{"formula": "CuZnRhO₄", "sg": "Imma, no. 74", "xc": "r2SCAN+U", "spin polarisation at the Fermi level [%]": 100}
{"formula": "CuV₃O₈", "sg": "Cm, no. 8", "xc": "r2SCAN", "spin polarisation at the Fermi level [%]": -100}